DFT results

[r²SCAN] NaCa2RhO4 (Cmmm, #65): electron DOS effective mass = 0.92 m0, Nc at 300 K = 2.2e+19 cm⁻³, spacing of the two lowest CBs = 1.06 eV, effective mass (holes) = 2.1 m0, hole density-of-states effective mass = 3.1 m0, Nv at 300 K = 1.4e+20 cm⁻³
[r2SCAN with independent particles and G0W0's gap, where absorption reaches 1 per μm] MgCd2Te3 (Cc, #9), gap: G0W0, wavelength: 248, thickness: 500: photon energy at α = 1 × 10⁴ cm⁻¹ = 2.48 eV
[GGA-PBEsol] BaSrHgPb (F-43m): bulk modulus B0 = 31 GPa
[r2SCAN+rVV10] NaGaTe2 (I-42d, #122): density ρ = 4.39 g/cm³, energy of cohesion = 2.98 eV per atom
[PET-MAD-S 1.6 (machine-learned potential)] Cd2ZnS3 (P63mc): formation energy = -0.9 eV per atom
[r2SCAN + SOC] RbCd4As3 (R-3m, #166) (remark: The undoped crystal's own electrons and holes change the coefficient by 10 μV/K or more up to 10¹⁹ per cm³ at 300 K, up to 10²⁰ at 600 K and up to 10²⁰ at 900 K, and the second set's often at heavier doping and lower temperature too. Those values, of which some even have their sign reversed, hang on the gap, and on giving electrons and holes the same relaxation time. r2SCAN usually makes a gap too narrow): intrinsic S at T = 300 K (DOS scattering model) = -160 μV/K, intrinsic S at T = 600 K (DOS scattering model) = -138 μV/K, intrinsic S at T = 900 K (DOS scattering model) = -114 μV/K
[r²SCAN] Ca4CoSn8 (Pmm2, #25): bare conduction-electron plasma energy Ep = 3.56 eV, minimum Drude plasma frequency over polarization directions = 1.88 eV, lowest volume plasmon energy Ep = 13.07 eV, −Re(ε)/Im(ε) at a wavelength of 633 nm = 0.75, solar absorptance at zero transmittance = 33 %, daylight transmittance of a 10 nm film = 31 %
[r2SCAN with HSE06 band edges] antipolar orthorhombic hafnium oxide, Li_{i} defect: no. of unpaired e⁻ (charge +1) = 0.00, no. of unpaired e⁻ (charge 0) = 1
[r²SCAN] Sc2PtAu (P4/mmm, #123): formation energy = -1.1 eV per atom
[LDA] uranium dialuminide (Fd-3m, #227), Lu_{U} defect, 1 in 8 (remark: doubtful: it includes the strain energy of another functional's geometry): substitution energy = -1.2 eV
[r²SCAN] Ag4AuGa3 (I4/mmm, #139): avg. Bader vol. (Ag) = 17.1 Å^3, avg. Bader vol. (Au) = 20.9 Å^3, avg. Bader vol. (Ga) = 15.5 Å^3
[r2SCAN+rVV10] BaCaNi (C2/m): density of electronic states at εF = 0.79 per eV per atom
[r²SCAN] Mn2VGa (P4/mmm): density ρ = 6.91 g/cm³, E_hull (compound itself excluded from the hull) = 21 meV atom⁻¹, energy of cohesion = 3.78 eV per atom, D(EF) = 0.30 per eV per atom
[r²SCAN] LiBF4·H2O (Pnna, #52): avg. Bader vol. (Li) = 3.0 Å^3, avg. Bader vol. (H) = 2.1 Å^3, avg. Bader vol. (B) = 1.0 Å^3, avg. Bader vol. (O) = 16.3 Å^3, avg. Bader vol. (F) = 14.9 Å^3
[r²SCAN] TiNiRhAl (F-43m, #216): formation energy relative to the convex hull = 33 meV atom⁻¹, energy of cohesion = 5.42 eV per atom, density ρ = 7.34 g/cm³
[r2SCAN + SOC] CaCd2P2 (P-3m1, #164): 900 K conductivity-to-relaxation-time ratio (undoped) = 0.0019 ×10¹⁸ per Ω m s
[r²SCAN] Pd5CuAl6 (Cmmm, #65): reflectivity at 450 nm = 40 %, reflectivity at 550 nm = 25 %, reflectivity at 633 nm = 73 %, reflectivity at 650 nm = 79 %
[r2SCAN+rVV10] a-Si29.6Y5.1Al1.8O51.4N12.1 (remark: a learned potential made the glass): high-frequency dielectric constant = 2.79, static relative permittivity = 6.73
[r²SCAN] Na4GaCl5 (C2/m, #12): energy spacing of the two uppermost valence bands = 1.58 eV
[r²SCAN] LiSiB6 (Cmce, #64): u_rms(B) along a at 298 K = 0.060 angstrom, rms displacement of B along the b axis at 298 K = 0.060 angstrom, √⟨u_c²⟩ of B at 298 K = 0.058 angstrom
[r²SCAN] Ag3CuS2 (I41/a): dNN(Cu–S) = 2.16 angstrom, dNN(Ag–S) = 2.44 angstrom
[HSE06] Zr5Sn3S (P63/mcm, #193), V_{Zr}[0] defect (8-fold site), 36-atom cell, from the pure elements (remark: doubtful: it includes the strain energy of another functional's geometry): E_form = 3.0 eV
[r²SCAN] TaNiPt6 (Fmmm, #69): n(Ta 5d) per atom summed over filled states = 3.8, occupied Ta 5d band centre relative to EF = -3.75 eV, n(Ni 3d) per atom summed over filled states = 8.8, occupied Ni 3d band centre relative to EF = -1.87 eV, n(Pt 5d) per atom summed over filled states = 8.9, occupied Pt 5d band centre relative to EF = -3.62 eV
[PBE0] zinc-blende BeS (F-43m): calculated energy band gap = 4.8 eV; vs measured: band gap 5.5 eV